Computed values

Within r2SCAN+DMFT at 600 K with a fixed double counting, Mn2 Ta3 in P4/mmm, No. 123 (remark: with mostly assumed scattering) is found to have a κ_el (DMFT, PM phase, T = 600 K) of 42.3 W/(m·K).